## gallium monoarsenide, (Ga_As–Vac_As) defect complex
r²SCAN results
remark: Ga_As–v_As(-3) can rearrange into a lower defect; Ga_As–v_As can rearrange into a lower defect
metastable transition level above valence band (-2/-3): 0.87 eV

## a-BCH (atomic ratio B:C:H = 10:76:14, 1.926 g/cm3)
r2SCAN+rVV10 results
remark: a learned potential made the glass; this method failed its lab check; its conductivities tend to be low
Allen-Feldman thermal conductivity (100 K): 0.431 W/(m K)
Allen-Feldman thermal conductivity (150 K): 0.751 W/(m K)
Allen-Feldman thermal conductivity (200 K): 1.06 W/(m K)
Allen-Feldman thermal conductivity (250 K): 1.33 W/(m K)
Allen-Feldman thermal conductivity (400 K): 1.92 W/(m K)
Allen-Feldman thermal conductivity (500 K): 2.15 W/(m K)

## amorphous tantalum-oxygen (28.6 at.% Ta and 71.4 at.% O), Te_Ta, mean over sites
HSE06 results
remark: this method failed its lab check; a learned potential made the glass
transition level above valence band (+1/0): 3.12 eV
transition level below conduction band (+1/0): 1.76 eV
transition level above valence band (0/-1): 1.86 eV
transition level below conduction band (0/-1): 3.02 eV
transition level above valence band (+1/-1): 2.49 eV
transition level below conduction band (+1/-1): 2.39 eV

## Ca2TiTaO6 [P2_1/m]
r2SCAN+U results
quadrupole coupling size (Ta): 1439 MHz
highest NQR line (Ta): 308 MHz

## HfZrI4Cl2 [C2], +2% biaxial strain in the (001) plane
optB88-vdW results
remark: doubtful
density of states within about 0.2 eV of the Fermi level: 0.499 states/eV per atom

## LaYMo2Si2C [Cm]
r²SCAN results
field gradient Vzz (C): -2.96 ×10²¹ V/m²
field gradient's asymmetry (C): 0.57

## AgCrTeF2 [P4/mmm], at 300 K
r²SCAN results
frequency below which heat is carried in 100 nm grains (50%): 113 cm-1
frequency below which heat is carried in 100 nm grains (90%): 259 cm-1

## Fr2NaPmCl6 [Fm-3m]
r2SCAN+rVV10 results
mean electron effective mass: 1.80 electron masses

## CsPbPO4 [Pnma]
r²SCAN results
mean Bader charge (Cs): 0.89 e
mean Bader charge (Pb): 1.44 e
mean Bader charge (P): 3.84 e
mean Bader charge (O): -1.54 e

## V6AuAl [Pm-3]
r²SCAN results
remark: metallic, and in good metals electrons carry most of the heat
bulk over shear modulus: 1.83
longitudinal sound speed: 5.63 km/s
transverse sound speed: 3.17 km/s
mean sound speed: 3.52 km/s
Debye temperature: 432 K
minimum lattice thermal conductivity: 1.1 W/(m K)

## BaSrCl4 [R-3m]
r2SCAN+rVV10 results
energy above hull: 22 meV/atom
cohesive energy: 4.53 eV/atom
density: 3.37 g/cm³

## TiNBr/WS2 heterobilayer
r2SCAN+rVV10 results
binding energy: 13.8 meV/Å²
spacing: 3.42 Å
interface dipole: -0.0364 eV